First-principles data

V5S4 (I4/m) | DFT-r2SCAN | magnetic moment per atom: 0.00 μB per atom